When orthorhombic LaRhGa2Si (space group Imm2) is calculated with r²SCAN, the 44 component of the elastic stiffness tensor in Voigt notation is 47.9 GPa, the 55 component of the elastic stiffness tensor in Voigt notation is 33.6 GPa and the 66 component of the elastic stiffness tensor in Voigt notation is 43.8 GPa.
When YSbO4 (space group I41/a) is calculated with r²SCAN, the 11 component of the elastic stiffness tensor in Voigt notation is 268 GPa, the 12 component of the elastic stiffness tensor in Voigt notation is 128 GPa, the 13 component of the elastic stiffness tensor in Voigt notation is 74.8 GPa, the 33 component of the elastic stiffness tensor in Voigt notation is 218 GPa, the 44 component of the elastic stiffness tensor in Voigt notation is 35.5 GPa and the 66 component of the elastic stiffness tensor in Voigt notation is 27.5 GPa.
We ran r²SCAN on tetragonal TiCrAg (space group P4/nmm) and found that its 11 component of the elastic stiffness tensor in Voigt notation is 230 GPa, its 12 component of the elastic stiffness tensor in Voigt notation is 37.0 GPa, its 13 component of the elastic stiffness tensor in Voigt notation is 77.6 GPa, its 33 component of the elastic stiffness tensor in Voigt notation is 147 GPa, its 44 component of the elastic stiffness tensor in Voigt notation is 67.4 GPa and its 66 component of the elastic stiffness tensor in Voigt notation is 44.0 GPa.
We ran r2SCAN+rVV10 on Ba2Pd2Bi (space group Immm) and found that its 44 component of the elastic stiffness tensor in Voigt notation is 15.8 GPa, its 55 component of the elastic stiffness tensor in Voigt notation is 23.0 GPa and its 66 component of the elastic stiffness tensor in Voigt notation is 22.2 GPa.
We ran r2SCAN+U on monoclinic Mg2WMoO6 (space group P21/c) and found that its 46 component of the elastic stiffness tensor in Voigt notation is 5.4 GPa.
When monoclinic NaNbO2F2 (space group P21/c) is calculated with r²SCAN, the 46 component of the elastic stiffness tensor in Voigt notation is -4.5 GPa.
When rhombohedral Ti2FeNiSb2 (space group R3m) is calculated with r²SCAN, the 11 component of the elastic stiffness tensor in Voigt notation is 249 GPa, the 12 component of the elastic stiffness tensor in Voigt notation is 94.4 GPa, the 13 component of the elastic stiffness tensor in Voigt notation is 95.1 GPa, the 33 component of the elastic stiffness tensor in Voigt notation is 253 GPa, the 44 component of the elastic stiffness tensor in Voigt notation is 85.0 GPa and the 14 component of the elastic stiffness tensor in Voigt notation is 9.5 GPa.
We ran r2SCAN+U on double perovskite Ca2FeReO6 and found that its 44 component of the elastic stiffness tensor in Voigt notation is 86.1 GPa, its 55 component of the elastic stiffness tensor in Voigt notation is 64.6 GPa, its 66 component of the elastic stiffness tensor in Voigt notation is 62.1 GPa, its 15 component of the elastic stiffness tensor in Voigt notation is 9.4 GPa, its 25 component of the elastic stiffness tensor in Voigt notation is -6.3 GPa and its 35 component of the elastic stiffness tensor in Voigt notation is 9.4 GPa.
We ran r2SCAN+rVV10 on tetragonal germanium monoxide (space group I4/m) (remark: elastically unstable) and found that its 16 component of the elastic stiffness tensor in Voigt notation is 0.5 GPa.
We ran r²SCAN on orthorhombic vanadium monoboride (space group Pnma) and found that its 44 component of the elastic stiffness tensor in Voigt notation is 248 GPa, its 55 component of the elastic stiffness tensor in Voigt notation is 240 GPa and its 66 component of the elastic stiffness tensor in Voigt notation is 291 GPa.
We ran r2SCAN+rVV10 and HSE06 on orthorhombic Cu4Ge3SiO12 (space group Pmm2) and found that its 44 component of the elastic stiffness tensor in Voigt notation is 26.0 GPa, its 55 component of the elastic stiffness tensor in Voigt notation is 30.2 GPa and its 66 component of the elastic stiffness tensor in Voigt notation is 40.2 GPa.
When orthorhombic Sc6Ru5 (space group Immm) is calculated with r²SCAN, the 44 component of the elastic stiffness tensor in Voigt notation is 19.5 GPa, the 55 component of the elastic stiffness tensor in Voigt notation is 74.6 GPa and the 66 component of the elastic stiffness tensor in Voigt notation is 19.3 GPa.
When double perovskite bismuth nickel manganese oxide (space group P21/c) is calculated with r2SCAN+U, the 11 component of the elastic stiffness tensor in Voigt notation is 278 GPa, the 12 component of the elastic stiffness tensor in Voigt notation is 124 GPa, the 13 component of the elastic stiffness tensor in Voigt notation is 123 GPa, the 22 component of the elastic stiffness tensor in Voigt notation is 164 GPa, the 23 component of the elastic stiffness tensor in Voigt notation is 82.1 GPa and the 33 component of the elastic stiffness tensor in Voigt notation is 259 GPa.
We ran r²SCAN on monoclinic La3NiGa (space group C2/m) and found that its 46 component of the elastic stiffness tensor in Voigt notation is 1.4 GPa.
When monoclinic BaFe4InO7 (space group P21) is calculated with r2SCAN+U, the 44 component of the elastic stiffness tensor in Voigt notation is 49.9 GPa, the 55 component of the elastic stiffness tensor in Voigt notation is 29.1 GPa, the 66 component of the elastic stiffness tensor in Voigt notation is 48.4 GPa, the 15 component of the elastic stiffness tensor in Voigt notation is 1.3 GPa, the 25 component of the elastic stiffness tensor in Voigt notation is -0.3 GPa and the 35 component of the elastic stiffness tensor in Voigt notation is -4.0 GPa.
When orthorhombic NbNi2Cu (space group Pmmn) is calculated with r²SCAN, the 44 component of the elastic stiffness tensor in Voigt notation is 72.9 GPa, the 55 component of the elastic stiffness tensor in Voigt notation is 33.3 GPa and the 66 component of the elastic stiffness tensor in Voigt notation is 60.4 GPa.
When monoclinic Na4Mn2(P2O7)F6 (space group P2/c) is calculated with r2SCAN+U, the 44 component of the elastic stiffness tensor in Voigt notation is 15.7 GPa, the 55 component of the elastic stiffness tensor in Voigt notation is 35.0 GPa, the 66 component of the elastic stiffness tensor in Voigt notation is 24.9 GPa, the 15 component of the elastic stiffness tensor in Voigt notation is -12.9 GPa, the 25 component of the elastic stiffness tensor in Voigt notation is -2.3 GPa and the 35 component of the elastic stiffness tensor in Voigt notation is -14.7 GPa.
We ran r²SCAN on Mn2PdTe4 (space group C2/m) and found that its 46 component of the elastic stiffness tensor in Voigt notation is 0.7 GPa.
We ran r²SCAN on Lu3BiO3 (space group C2/m) and found that its 44 component of the elastic stiffness tensor in Voigt notation is 43.7 GPa, its 55 component of the elastic stiffness tensor in Voigt notation is 52.4 GPa, its 66 component of the elastic stiffness tensor in Voigt notation is 56.2 GPa, its 15 component of the elastic stiffness tensor in Voigt notation is 10.7 GPa, its 25 component of the elastic stiffness tensor in Voigt notation is 6.6 GPa and its 35 component of the elastic stiffness tensor in Voigt notation is -14.3 GPa.
When Ag3BiTe3 (space group R-3) is calculated with r2SCAN+rVV10, the 11 component of the elastic stiffness tensor in Voigt notation is 55.6 GPa, the 12 component of the elastic stiffness tensor in Voigt notation is 29.4 GPa, the 13 component of the elastic stiffness tensor in Voigt notation is 27.5 GPa, the 33 component of the elastic stiffness tensor in Voigt notation is 68.8 GPa, the 44 component of the elastic stiffness tensor in Voigt notation is 16.6 GPa and the 14 component of the elastic stiffness tensor in Voigt notation is 2.1 GPa.
We ran r²SCAN on orthorhombic Nb2BC (space group Cmcm) and found that its 11 component of the elastic stiffness tensor in Voigt notation is 491 GPa, its 12 component of the elastic stiffness tensor in Voigt notation is 163 GPa, its 13 component of the elastic stiffness tensor in Voigt notation is 175 GPa, its 22 component of the elastic stiffness tensor in Voigt notation is 464 GPa, its 23 component of the elastic stiffness tensor in Voigt notation is 153 GPa and its 33 component of the elastic stiffness tensor in Voigt notation is 522 GPa.
When Ti5Mn4Al (space group P4/mmm) is calculated with r²SCAN, the 11 component of the elastic stiffness tensor in Voigt notation is 209 GPa, the 12 component of the elastic stiffness tensor in Voigt notation is 45.0 GPa, the 13 component of the elastic stiffness tensor in Voigt notation is 60.8 GPa, the 33 component of the elastic stiffness tensor in Voigt notation is 191 GPa, the 44 component of the elastic stiffness tensor in Voigt notation is 51.5 GPa and the 66 component of the elastic stiffness tensor in Voigt notation is 60.4 GPa.
We ran r²SCAN on hexagonal ScMn6GaSn5 (space group P-6m2) and found that its 11 component of the elastic stiffness tensor in Voigt notation is 124 GPa, its 12 component of the elastic stiffness tensor in Voigt notation is 24.9 GPa, its 13 component of the elastic stiffness tensor in Voigt notation is 34.5 GPa, its 33 component of the elastic stiffness tensor in Voigt notation is 188 GPa and its 44 component of the elastic stiffness tensor in Voigt notation is 50.5 GPa.
We ran r²SCAN on triclinic BaCa(O2)2 (space group P-1) and found that its 11 component of the elastic stiffness tensor in Voigt notation is 122 GPa, its 12 component of the elastic stiffness tensor in Voigt notation is 58.7 GPa, its 13 component of the elastic stiffness tensor in Voigt notation is 61.6 GPa, its 22 component of the elastic stiffness tensor in Voigt notation is 124 GPa, its 23 component of the elastic stiffness tensor in Voigt notation is 53.8 GPa and its 33 component of the elastic stiffness tensor in Voigt notation is 148 GPa.